According to DFT-r2SCAN, Pt1 Sc2 Zn1 (Fm-3m, no. 225) has a DOS(EF) of 0.50 per eV per atom.

At the r2SCAN+rVV10 level, CuSbSe2 (R3m) shows a DOS(EF) of 0.26 per eV per atom.

At the DFT-r2SCAN level, Ag1 Ca1 Mg1 (P-62m, no. 189) shows a DOS(EF) of 0.52 per eV per atom.

According to DFT-r2SCAN, Ir1 Pt2 Zn4 (Cmmm, no. 65) has a DOS(EF) of 0.28 per eV per atom.

At the DFT-r2SCAN level, Ag2 Au9 Cu1 (P4/mmm, no. 123) shows a DOS(EF) of 0.27 per eV per atom.

According to DFT-r2SCAN, Ta4Nb2In3C3 (C2/c) has a DOS(EF) of 0.41 per eV per atom.

At the DFT-r2SCAN level, Ag1 Cu10 La1 (Pmmm, no. 47) shows a DOS(EF) of 0.30 per eV per atom.

According to DFT-r2SCAN, Ga1 Sn2 Ta5 (I4/mcm, no. 140) has a DOS(EF) of 0.56 per eV per atom.

According to DFT-r2SCAN, Mo1 V4 W5 (P4/mmm, no. 123) has a DOS(EF) of 0.59 per eV per atom.

According to DFT-r2SCAN, Sn3 Ti5 Zr1 (P6_3/mcm, no. 193) has a DOS(EF) of 0.099 per eV per atom.

At the DFT-r2SCAN level, Ga1 In3 Sn1 (P2_1/m, no. 11) shows a DOS(EF) of 0.38 per eV per atom.

At the DFT-r2SCAN level, Al8 Ni4 Sr1 (I4/mmm, no. 139) shows a DOS(EF) of 0.29 per eV per atom.